[HSE] HfLi3Se6Zr2 (P-31m): volume of the conventional unit cell (Z = 1) = 237.9 Å³
[SG4] MoNb4Ta (P-3m1): volume of the conventional unit cell (6 atoms) = 102.8 Å³
[EAM (force field)] NiAgCu5 (R3m): volume of the conventional unit cell (hexagonal axes) = 266.8 Å³, number of atoms in the cell = 21
[PBE+U] NiO14Sr5V4 (P1): volume of the conventional unit cell (Z = 1) = 335.8 Å³
[r2SCAN+rVV10] C6H9N3S (P-1): volume of the conventional unit cell (Z = 4) = 704.5 Å³, volume per atom = 9.270 Å³
[rev-vdW-DF2] C4Nb3V (Pm-3m): volume of the conventional unit cell (Z = 1) = 86.84 Å³
[r²SCAN] ordered CaMgGe0.5Si0.5 (P-6m2): volume of the conventional unit cell = 138.8 Å³, number of atoms in the cell = 6, volume per atom = 23.13 Å³
[r²SCAN] Sn3O4 (tritin tetroxide) (Pbam): volume of the conventional unit cell = 229.4 Å³, number of atoms in the cell = 14, volume per atom = 16.39 Å³
[BEEF-vdW] ordered MoS0.5Se0.5Te (P3m1): volume of the conventional unit cell (6 atoms) = 142.6 Å³
[r²SCAN] KLu(SO4)2 (P-3m1): volume of the conventional unit cell (Z = 1) = 190.0 Å³
[MS-PBEl] AgHfTi (P4/nmm): volume of the conventional unit cell (6 atoms) = 111.6 Å³, volume per atom = 18.60 Å³
[r2SCAN+SOC] ordered TiGa0.5Al1.5 (R-3m): volume of the conventional unit cell (hexagonal axes) = 281.1 Å³, number of atoms in the cell = 18
[r2SCAN+D4] P-copper tungsten sulfide: volume of the conventional unit cell (7 atoms) = 151.8 Å³
[HSE] CuSiSr (P6_3/mmc): volume of the conventional unit cell (Z = 2) = 137.8 Å³
[GGA-PBE] N8Sc3V3 (P-6): volume of the conventional unit cell = 205.3 Å³, number of atoms in the cell = 14
[PET-MAD-S 1.6 (machine-learned potential)] GePbSi14 (P-42m): volume of the conventional unit cell = 341.4 Å³, number of atoms in the cell = 16
[SCAN] KAgCl2 (P-3m1): volume of the conventional unit cell = 100.6 Å³, number of atoms in the cell = 4, volume per atom = 25.16 Å³
[DFT-LDA] CGeSiSn (P-4m2): volume of the conventional unit cell = 139.1 Å³, number of atoms in the cell = 8
[GGA-PBE] Ir2V (Immm): volume of the conventional unit cell (6 atoms) = 84.60 Å³, volume per atom = 14.10 Å³
[r²SCAN] BaO3Po (Pnma): volume of the conventional unit cell = 339.2 Å³, number of atoms in the cell = 20
[r2SCAN+rVV10] C13O3Rb4 (Pm): volume of the conventional unit cell (20 atoms) = 299.4 Å³, volume per atom = 14.97 Å³
[WC] Mg2BN2Cl (C2/c): volume of the conventional unit cell = 357.1 Å³, number of atoms in the cell = 24
[revTPSS] PtGeSTe (R3m): volume of the conventional unit cell (hexagonal axes) = 237.3 Å³, number of formula units Z = 3
[PET-MAD-S 1.6+D3(BJ) (machine-learned potential)] rutile germania: volume of the conventional unit cell = 55.46 Å³, number of atoms in the cell = 6
[r²SCAN] CMg6ScTi2 (P-3m1): volume of the conventional unit cell (10 atoms) = 197.1 Å³
[r2SCAN0] GaPSO7 (R3): volume of the conventional unit cell (hexagonal axes, 30 atoms) = 380.7 Å³
[PET-OMat-S (machine-learned potential)] CdSb4 (P2_1/c): volume of the conventional unit cell = 339.9 Å³, number of atoms in the cell = 10
[PET-OMAD-S (machine-learned potential)] Ge4IrPt3Ti4 (P-43m): volume of the conventional unit cell (12 atoms) = 206.9 Å³
[MACE-MPA-0 (machine-learned potential)] ordered HgSn0.5Ge0.5As2 (I-4): volume of the conventional unit cell (16 atoms) = 449.7 Å³
[GGA-PBEsol] ordered Rb1.5Li0.5O (Pn-3m): volume of the conventional unit cell = 267.2 Å³, number of atoms in the cell = 12, volume per atom = 22.26 Å³
[r²SCAN] NiBe4Al (P63mc): volume of the conventional unit cell = 108.4 Å³, number of formula units Z = 2
[r²SCAN] Al12BaCd4S12Se6Te3 (Fmm2): volume of the conventional unit cell = 3973 Å³, number of formula units Z = 4, volume per atom = 26.14 Å³